DFT results

formula & symmetry & system & theory & result \\
\hline
orthorhombic CaH$_2$ & - & at 300 K & r2SCAN meta-GGA & lattice thermal conductivity 14 W m-1 K-1; phonon thermal conductivity of the isotopically pure crystal 15 W m-1 K-1; phonon thermal conductivity for a grain size of 100 nm 9.9 W m-1 K-1; thermal diffusivity α (lattice only) 7.6 mm²/s; isochoric volumetric heat capacity 1.78 MJ/(m³ K); mode-heat-capacity-weighted average anharmonic linewidth as a percentage of frequency 1.8 \\
Ta4NiIr7 & C2/m & +2% biaxial strain in the (001) plane & DFT (PBEsol) & lowest zone-center optical phonon frequency (negative if imaginary) 60.26 cm-1 \\
VMnLiO$_4$ & No. 63 & - & r2SCAN+U & stiffness coefficient c$_{44}$ 48.5 GPa; stiffness coefficient c$_{55}$ 37.8 GPa; stiffness coefficient c$_{66}$ 40.5 GPa \\
RhAg2F8 & C2/m & - & PBEsol+DMFT & largest long-lived d-shell local moment in the paramagnetic state 0.862 μB; max. d-shell μ$_{inst}$ 1.394 μB; quasiparticle mass renormalisation 1.339 \\
Bi$_2$TeO$_6$ & No. 14 & self-trapped electron & r2SCAN meta-GGA & trapping energy E$_{trap}$ 0.78 eV; energy level below the conduction band minimum 2.17 eV; lattice distortion energy 1.39 eV; hopping barrier 0.49 eV \\
Au$_2$CuPd$_3$ & No. 65 & - & r2SCAN meta-GGA & unscreened intraband plasma energy 6.08 eV; unscreened plasma energy (minimum over polarisation directions) 5.71 eV; LSPR quality factor −ε′/ε″ (λ = 633 nm) 0.56; opaque-surface solar absorptance α$_{sol}$ 33 %; fraction of daylight transmitted by a 10-nm-thick film 29 %; bandwidth of hyperbolic dispersion 0.00 eV \\
ScZrF6 & Fm-3m & - & r2SCAN meta-GGA & E$_{form}$ -3.9 eV atom⁻¹ \\
Li$_3$SbS$_4$ & No. 215 & +0.5% biaxial strain in the (001) plane & DFT (PBEsol) & theoretical energy band gap 1.1 eV \\
PbS (100)/Ag$_2$BaS$_2$ (10$\bar{1}$1) & - & - & r2SCAN+rVV10 with HSE06 band edges & ΔE$_v$ (film relative to the substrate) 0.71 eV \\
CrMnFeAs & F-43m & - & r2SCAN meta-GGA & 450 nm reflectance 52 %; 550 nm reflectance 51 %; 633 nm reflectance 56 %; 650 nm reflectance 56 % \\
BeZn2S3 & P3m1 & - & DFT (PBEsol) & lowest zone-center optical phonon frequency (negative if imaginary) 65.58 cm-1; average high-frequency dielectric constant 5.829; polarization-averaged long-wavelength refractive index 2.414; birefringence (n$_e$ − n$_o$) 0.025 \\
Sr3RhAg & P21/c & - & r2SCAN meta-GGA & shortest Rh–Rh bond length 2.66 Å; shortest Ag–Ag bond length 2.90 Å; Sr–Rh nearest-neighbor distance 3.01 Å \\
Ba2SrUO6 & R-3 & - & TASK & theoretical energy band gap 2.7 eV \\
TiAgTeO$_6$ & No. 15 & - & r2SCAN shifted to the HSE06 gap & static refractive index n(0) 2.39; high-frequency dielectric constant 5.73; refractive index at 589 nm 3.19; zero-frequency electronic birefringence Δn(0) 0.292; birefringence Δn at 589 nm 1.356; direct optical absorption onset E$_{onset}$ at 1 μm⁻¹ 2.04 eV \\
InGaAsP & R3m & (11-20) surface, ending in InGaAsP over InGaAsP, from the bulk band edges & r2SCAN+rVV10 & surface ionisation energy 4.9 eV \\
Ca2NiZn & R3m & - & r2SCAN+rVV10 & principal EFG component V$_{zz}$ at the Ni site 1.87 ×10²¹ V/m²; asymmetry parameter η of the Ni EFG tensor 0.00; modulus of the nickel nuclear quadrupole coupling e²Qq/h 7.33 MHz; highest nuclear quadrupole resonance frequency of nickel 3.67 MHz; principal EFG component V$_{zz}$ at the Zn site 6.40 ×10²¹ V/m²; asymmetry parameter η of the Zn EFG tensor 0.00 \\